Computed values

At the DFT-r2SCAN level, the calcium iridium indium boride Ca₂Ir₅InB₂ (P4/mbm) shows an Im ε_inter at ħω = 0.5 eV of 40, an Im ε_inter at ħω = 0.75 eV of 19, an Im ε_inter at ħω = 1 eV of 21, an Im ε_inter at ħω = 1.25 eV of 17, an Im ε_inter at ħω = 1.5 eV of 13 and an Im ε_inter at ħω = 2 eV of 17. According to DFT-r2SCAN, NaLi₃BaB₆O₁₂ (R3̄) has a 15 component of the elastic stiffness tensor in Voigt notation of -2.4 GPa. According to r2SCAN+rVV10, the sodium barium aluminum phosphide NaBa₂AlP₃ (C2/m) has a shortest P–P bond length of 2.24 angstrom, a closest Al–P contact distance of 2.36 angstrom, a closest Na–P contact distance of 2.86 angstrom and a closest Ba–P contact distance of 3.16 angstrom. At the DFT-HSE06 level, interstitial magnesium (Mgᵢ) in Mg₃TeSe₂ (Cc) (remark: further charges may be stable) shows a (2+/1+) level relative to the valence band maximum of 2.77 eV, a (2+/1+) level's depth below the conduction band minimum of 0.47 eV, a (1+/0) level relative to the valence band maximum of 3.04 eV and a (1+/0) level's depth below the conduction band minimum of 0.20 eV. At the HSE06+SOC level, Bi₂O₂Se (I4/mmm) shows a carrier concentration n = p in the undoped material at 600 K of 2e+16 per cm³ and a carrier concentration n = p in the undoped material at 900 K of 5.6e+17 per cm³. At the DFT-r2SCAN level, a statistically disordered mixed crystal of CaₓY₁₋ₓMo₆S₈ (x = 0.75) (R3̄) shows a ΔE_mix of -0.3 meV/atom, a regular solution parameter Ω of -0.025 eV per shared site, a ρ of 5.25 g/cc and a unit-cell volume increase over the Vegard value of 0.4 %. At the DFT-HSE06 level, BaAuIn₃ intermetallic (I4mm) (+1% biaxial strain in the (110) plane) shows a lowest optical-branch frequency at the BZ center (negative for an imaginary mode) of 47.43 1/cm. According to DFT-r2SCAN, La2CrB10 (Pbam) has a number of 2p electrons per boron atom in filled states of 2.4 and a centre of gravity of the occupied B 2p states with respect to the Fermi energy of -4.69 eV. According to DFT-HSE06, the lanthanum gallium silicide La₂GaSi₂ (Immm) has a DOS within ~0.2 eV of EF of 0.499 states/eV per atom. According to DFT-HSE06, PN₂H (001) (P2₁2₁2₁) (H termination above N and P, from the bulk band edges) has a surface ionization energy of 7.9 eV. According to DFT-r2SCAN, molybdenum hopping between interstitial positions in zinc-blende BN (charge state +2) has an Em (3D) of 1.78 eV. At the r2SCAN+rVV10 level, BiOI(001) grown on PtO₂(110) shows a work of interfacial separation of 0.43 J m-2, a minimum interfacial distance of 2.76 angstrom and an interface dipole (ID) of -1.86 eV. According to r2SCAN+rVV10, C10H20O7 (P-1) has a hull distance of 135 meV/atom, a cohesive energy per atom of 4.41 eV atom⁻¹ and a ρ of 1.57 g/cc. At the DFT-r2SCAN level, Ta₂VPd₈ intermetallic (C2/m) shows a cell volume per atom of 15 Å^3/atom. According to HSE06+SOC, free holes in bismuth indium sulfide Bi₄In₂S₉ (P3̄c1) has a Seebeck coefficient at 300 K and a carrier concentration of 1e+18 cm⁻³ of 433 μV K⁻¹ and a Seebeck coefficient at 300 K and a carrier concentration of 1e+19 cm⁻³ of 242 μV K⁻¹. According to DFT-r2SCAN, α-LiUO2(PO4) (P-1) has a 44 component of the elastic stiffness tensor in Voigt notation of 25.5 GPa, a 55 component of the elastic stiffness tensor in Voigt notation of 49.8 GPa, a 66 component of the elastic stiffness tensor in Voigt notation of 19.9 GPa, a 14 component of the elastic stiffness tensor in Voigt notation of -9.6 GPa, a 15 component of the elastic stiffness tensor in Voigt notation of 0.1 GPa and a 16 component of the elastic stiffness tensor in Voigt notation of 8.0 GPa.